| Formula | Space group | System | Method | Result |
|---|---|---|---|---|
| monoclinic Ti₃B₂O | C2/m | - | MACE-MPA-0 (machine-learned potential) | lowest optical phonon at the zone centre (negative if imaginary) 184.2 cm⁻¹ |
| trigonal InGa₂Al₃P₆ | P3m1 | - | DFT-r2SCAN | lowest optical phonon at the zone centre (negative if imaginary) 46.78 cm⁻¹; mean lattice thermal conductivity at 300 K 37.13 W/(m K); lattice thermal conductivity across the c axis at 300 K 45.35 W/(m K); mean lattice thermal conductivity at 300 K with a single isotope of each element 37.66 W/(m K) |
| rhombohedral In₅PBi₂Sb₂ | R3m | - | MACE-MPA-0 (machine-learned potential) | lowest optical phonon at the zone centre (negative if imaginary) 18.82 cm⁻¹ |
| rhombohedral Li₂InBiCl₆ | R-3 | - | SevenNet-l3i5 (machine-learned potential) | lowest optical phonon at the zone centre (negative if imaginary) 37.45 cm⁻¹ |
| tetragonal AgHg₂AlTe₄ | I-42m | P = 3 GPa | DFT-r2SCAN | lowest optical phonon at the zone centre (negative if imaginary) 12.65 cm⁻¹ |
| tetragonal KLi₂VO₄ | I-42m | - | DFT-PBEsol | lowest optical phonon at the zone centre (negative if imaginary) 157.0 cm⁻¹; mean electronic relative permittivity 3.240; long-wavelength refractive index (mean over directions) 1.800; birefringence (extraordinary less ordinary index) 0.041 |
| trigonal Ti₄V₂C₃ | P31m | - | DFT-PBEsol | lowest optical phonon at the zone centre (negative if imaginary) 204.4 cm⁻¹ |
| hexagonal ordered InTe₀.₅Se₀.₅ | P-6m2 | - | r²SCAN+D3(BJ) | lowest optical phonon at the zone centre (negative if imaginary) 17.06 cm⁻¹ |
| NbNi3 | Pmmn | - | DFT-r2SCAN | lowest optical phonon at the zone centre (negative if imaginary) 142.0 cm⁻¹ |
| tetragonal Sn₃Ge₂C | I-4m2 | +2% [001] uniaxial strain | DFT-r2SCAN | lowest optical phonon at the zone centre (negative if imaginary) 52.54 cm⁻¹ |
| trigonal SnTiS₂Se₂ | P3m1 | P = 8 GPa | r²SCAN+rVV10 | lowest optical phonon at the zone centre (negative if imaginary) 29.61 cm⁻¹ |
| orthorhombic Y₅AlN₆ | Cmmm | keeping the Sc₅AlN₆ lattice | PET-OMat-S (machine-learned potential) | lowest optical phonon at the zone centre (negative if imaginary) -249.1 cm⁻¹ |
| L12-ordered Fe₃Pt | - | +2.4% (110) biaxial strain | MEAM (force field) | lowest optical phonon at the zone centre (negative if imaginary) 132.4 cm⁻¹ |
| IBr3 | P-1 | at 3 GPa | rVV10 | lowest optical phonon at the zone centre (negative if imaginary) 45.11 cm⁻¹ |
| trigonal Cs₂KAt₃ | P-3m1 | keeping the Rb₂KAt₃ lattice | DFT-r2SCAN | lowest optical phonon at the zone centre (negative if imaginary) 36.42 cm⁻¹; mean electronic relative permittivity 3.106; long-wavelength refractive index (mean over directions) 1.762; birefringence (extraordinary less ordinary index) 0.009 |
| tetragonal CO₂ (carbon dioxide) | P4₂/mnm | P = 4 GPa | PET-MAD-S 1.6+D3(BJ) (machine-learned potential) | lowest optical phonon at the zone centre (negative if imaginary) 144.4 cm⁻¹ |